[r2SCAN] orthorhombic Na6Te5 (space group #44), element: Te: mean screening shift of Te 3d5/2 = 0.96 eV